Calculated properties

Formula	Symmetry	Method	Result
ZrZnLa2O6	P21/c	r²SCAN+rVV10	unit-cell volume (20 atoms) 265.0 Å³
Pd2PSb2Br	P21	vdW-DF	unit-cell volume (Z = 2) 282.4 Å³
La2Ta2O7Cl2	P42/m	r2SCAN	unit-cell volume (Z = 4) 845.0 Å³
Ti3Co4Ga	R-3m	r2SCAN	unit-cell volume (hexagonal axes, 24 atoms) 307.0 Å³; volume per atom 12.79 Å³
NiCo3	P63/mmc	MACE-MPA-0 (machine-learned potential)	unit-cell volume 87.17 Å³; number of formula units Z 2; volume per atom 10.90 Å³
Nb3B4	Immm	PET-OMAD-S (machine-learned potential)	unit-cell volume (14 atoms) 144.2 Å³
Al	Fm-3m	PBE	unit-cell volume 65.87 Å³; number of atoms in the cell 4
W3TaHf4Si4	I-42m	PET-OMat-S (machine-learned potential)	unit-cell volume 414.4 Å³; number of atoms in the cell 24; volume per atom 17.27 Å³
Ni3Mg2Si Laves phase	-	r²SCAN+rVV10	unit-cell volume (hexagonal axes, 18 atoms) 231.0 Å³
SbNi2GaO6	R3	LDA	unit-cell volume (hexagonal axes, Z = 3) 299.6 Å³
Cs2CuCoC6N6	Fm-3m	r²SCAN+rVV10	unit-cell volume (Z = 4) 1119 Å³
Ga5InN3As3	Pmm2	r2SCAN	unit-cell volume 206.2 Å³; number of atoms in the cell 12